Simulation summary

trirutile-type Al₂O₆Te, calculated at 300 K by r2SCAN -> median mean free path of heat-carrying phonons 97 nm, median group velocity of heat-carrying phonons 4.6 km/s, median lifetime of heat-carrying phonons 16 ps
Ba₂ClInO₃ in P4/nmm, no. 129, calculated at 300 K by r2SCAN -> median mean free path of heat-carrying phonons 18 nm, median group velocity of heat-carrying phonons 2.1 km/s, median lifetime of heat-carrying phonons 8.7 ps